{"compound": "Y5Ru4Ag", "space_group": "P4/mmm", "method": "r2SCAN", "calculated energy band gap [eV]": 0.00}
{"compound": "wurtzite MgTe", "space_group": "P6₃mc", "system": "electron carriers", "method": "HSE06 with spin–orbit coupling", "Seebeck coefficient at 300 K and a carrier concentration of 1e+18 cm⁻³ [μV K⁻¹]": -278, "Seebeck coefficient at 300 K and a carrier concentration of 1e+19 cm⁻³ [μV K⁻¹]": -110, "Seebeck coefficient at 300 K and a carrier concentration of 1e+20 cm⁻³ [μV K⁻¹]": -35}
{"compound": "triclinic Pd₂Sn₈Sb", "space_group": "P1", "method": "r2SCAN", "V/N [Å^3/atom]": 26.1}
{"compound": "cubic NbNi₃Se₄", "space_group": "P4̄3m", "method": "HSE06", "calculated energy band gap [eV]": 1.65}
{"compound": "rhombohedral BaAgIn₂", "space_group": "R3̄m", "method": "r2SCAN", "ε_2^inter(0.5 eV)": 56, "ε_2^inter(0.75 eV)": 34, "ε_2^inter(1 eV)": 18, "ε_2^inter(1.25 eV)": 13, "ε_2^inter(1.5 eV)": 10, "ε_2^inter(2 eV)": 8.5}
{"compound": "orthorhombic CuPt₂AuO₆", "space_group": "Cmmm", "method": "r2SCAN+U", "remark": "the magnetic order is undecided", "magnetic moment per atom [μ_B/atom]": 0.06}
{"compound": "monoclinic Sr₂Ag₂In", "space_group": "C2/m", "method": "r2SCAN", "worst-axis resistivity scaling figure of merit ρ_0 × λ [×10⁻¹⁶ Ω m²]": 39.5}
{"compound": "monoclinic C₈H₁₂CdN₆S₄", "space_group": "P2₁/c", "method": "r2SCAN+rVV10", "electron DOS effective mass [m0]": 7.3, "electron effective density of states (Nc) at 300 K [cm⁻³]": 4.9e+20, "energy separation between the two lowest conduction bands [eV]": 0.00, "effective mass of holes [m0]": 16, "density of states effective mass of holes [m0]": 16, "VB effective density of states at 300 K [cm⁻³]": 1.6e+21}